Simulation summary

According to DFT (r2SCAN), Y₅Pt₃Hg₂Pb₅ (space group I4̄m2, no. 119) has a unit cell volume (Z = 2) of 788.4 Å³ and a volume per atom of 26.28 Å³. At the MS2 level, calomel (mercury(I) chloride) shows a unit cell volume of 226.9 Å³, a number of atoms in the cell of 8 and a volume per atom of 28.36 Å³. According to PET-MAD-S 1.6 (machine-learned potential), Ag₂Zn₃ (space group R3̄m, no. 166) has a volume of the conventional unit cell (hexagonal axes, 15 atoms) of 228.9 Å³ and a volume per atom of 15.26 Å³. According to DFT (PBEsol), B2 LuZn (space group Pm3̄m, no. 221) has a unit cell volume (2 atoms) of 40.37 Å³ and a volume per atom of 20.19 Å³. At the HSE12s level, Ti₂FeIr₂PdAl₂ (space group P4̄m2, no. 115) (remark: doubtful) shows a volume of the conventional unit cell of 113.3 Å³ and a number of formula units Z of 1. At the DFT (r2SCAN) level, CrFe3As4 (space group Pm) shows a unit cell volume (8 atoms) of 118.9 Å³. At the optB86b-vdW level, KTO (KTaO₃) (space group Pm3̄m, no. 221) shows a conventional cell volume of 64.10 Å³ and a number of formula units Z of 1. According to DFT (PBEsol), Mn3InN (space group Pm-3m) has a unit cell volume (Z = 1) of 56.85 Å³. According to hybrid DFT (HSE06), BaPbTi₂O₆ (space group Pmm2, no. 25) has a cell volume V of 127.2 Å³ and a number of formula units Z of 1. At the SevenNet-l3i5 (machine-learned potential) level, Ca₂Zr₂PbGeO₁₀ (space group P1, no. 1) shows a unit cell volume of 226.6 Å³ and a number of formula units Z of 1. According to DFT (r2SCAN), Pb₃SnO₈ (space group Immm, no. 71) has a unit-cell volume of 325.4 Å³, a number of formula units Z of 2 and a volume per atom of 13.56 Å³. At the HSEsol level, rocksalt yttrium mononitride shows a cell volume V (Z = 4) of 114.1 Å³. According to DFT (r2SCAN), LaYPd₄ (space group F4̄3m, no. 216) has a cell volume of 464.9 Å³, a number of formula units Z of 4 and a volume per atom of 19.37 Å³. At the TM level, LiNi₃ (space group Pm3̄m, no. 221) shows a unit cell volume of 41.53 Å³, a number of atoms in the cell of 4 and a volume per atom of 10.38 Å³. According to DFT (r2SCAN), AuCu (space group P6̄m2, no. 187) has a cell volume (Z = 1) of 29.80 Å³. At the DFT (PBEsol) level, PtTi₄Al₅ (space group P4/m, no. 83) shows a unit cell volume of 155.2 Å³ and a number of atoms in the cell of 10.